Task: estimate the r2SCAN result for Ag7Au2Al2 (C2/m, monoclinic).
Answer: principal EFG component Vzz at the Al site 1.06 ×10²¹ V/m², asymmetry parameter η of the Al EFG tensor 0.16, magnitude of the Al quadrupole coupling constant 3.74 MHz and max. NQR freq. (Al) 1.12 MHz